DFT results

SnPb3SeS3 in Pm-3m, cubic | DFT-PBE | unit-cell volume (Z = 1) 218.7 Å³